Calculated properties

We ran PBEsol on RuAs (space group P63/mmc) and found that its conventional cell volume is 62.59 Å³ and its number of formula units Z is 2.
We ran r2SCAN on Sr2HfSe4 (space group P21/m) and found that its conventional cell volume is 433.0 Å³, its number of atoms in the cell is 14 and its volume per atom is 30.93 Å³.
When CaIr2Pb7 (space group I4/mmm) is calculated with HSE12s, the conventional cell volume (Z = 2) is 518.4 Å³.
When Nowotny–Juza ZnLiAs is calculated with LDA, the conventional cell volume is 195.7 Å³ and the number of formula units Z is 4.
We ran MACE-MPA-0+D3(BJ) (machine-learned potential) on InGaAs2 (space group P3m1) and found that its conventional cell volume is 103.7 Å³, its number of formula units Z is 1 and its volume per atom is 25.93 Å³.
We ran r2SCAN on tetragonal GaBaSbF (space group P4/nmm, no. 129) and found that its conventional cell volume (Z = 2) is 199.0 Å³.
We ran PBEsol on cubic Zr4BN3 (space group Pm-3m, no. 221) and found that its conventional cell volume (Z = 1) is 98.66 Å³ and its volume per atom is 12.33 Å³.
We ran optB86b-vdW on orthorhombic Sc3Sb2Se (space group Immm, no. 71) and found that its conventional cell volume is 280.7 Å³ and its number of formula units Z is 2.
When tetragonal K2SCl4Br2 (space group I4/m, no. 87) is calculated with SevenNet-l3i5 (machine-learned potential), the conventional cell volume (Z = 2) is 531.7 Å³ and the volume per atom is 29.54 Å³.
When tetragonal Ni2PdW (space group I-4m2, no. 119) is calculated with PBEsol, the conventional cell volume (Z = 2) is 100.4 Å³.
We ran r2SCAN on Li3Nd2ErSe2S4 (space group P-3m1) and found that its conventional cell volume (12 atoms) is 268.2 Å³.
When ScZrRuCo (space group P4mm) is calculated with optPBE-vdW, the conventional cell volume (4 atoms) is 65.90 Å³ and the volume per atom is 16.48 Å³.
We ran r2SCAN on VRh3 (space group Pm-3m) and found that its conventional cell volume is 53.74 Å³ and its number of atoms in the cell is 4.
When rhombohedral AlSc3O6 (space group R3, no. 146) is calculated with MACE-MPA-0 (machine-learned potential), the conventional cell volume (hexagonal axes) is 331.8 Å³ and the number of formula units Z is 3.
We ran PBEsol on Hf3WO8 (space group Immm) and found that its conventional cell volume is 292.1 Å³, its number of formula units Z is 2 and its volume per atom is 12.17 Å³.
We ran HSE06 on tetragonal In2LaBa (space group P4/mmm, no. 123) and found that its conventional cell volume is 139.0 Å³ and its number of formula units Z is 1.
When orthorhombic PtTe2 (space group Pnnm, no. 58) is calculated with HSE06, the conventional cell volume (Z = 2) is 153.5 Å³ and the volume per atom is 25.58 Å³.
We ran HSEsol on hexagonal Sb3Se4 (space group P6_3/m, no. 176) and found that its conventional cell volume (Z = 2) is 373.8 Å³.
We ran PBEsol on monoclinic Pt3AgTa (space group Cm, no. 8) and found that its conventional cell volume is 155.8 Å³ and its number of formula units Z is 2.
We ran PBEsol on SrNb6O16 (space group Amm2) and found that its conventional cell volume (46 atoms) is 588.7 Å³ and its volume per atom is 12.80 Å³.
We ran r2SCAN on hexagonal Al7C3N3 (space group P6_3mc, no. 186) and found that its conventional cell volume (26 atoms) is 288.3 Å³ and its volume per atom is 11.09 Å³.
When rhombohedral HfSrF6 (space group R-3m, no. 166) is calculated with r2SCAN, the conventional cell volume (hexagonal axes) is 337.7 Å³ and the number of atoms in the cell is 24.
When triclinic OsSrBa2O6 (space group P-1, no. 2) is calculated with r2SCAN, the conventional cell volume (Z = 1) is 156.4 Å³.
We ran PBEsol on orthorhombic Sn2Ag3Au3 (space group Pmm2, no. 25) and found that its conventional cell volume is 151.1 Å³, its number of formula units Z is 1 and its volume per atom is 18.88 Å³.